Crystal  Space group  Theory  Result
spinel CdCr2O4  Fd-3m  r²SCAN+U  magnetisation 0.87 T
LaYSb  I4/mmm, tetragonal  r²SCAN+rVV10  magnetisation 0.065 T; spin polarisation at Fermi level -5 %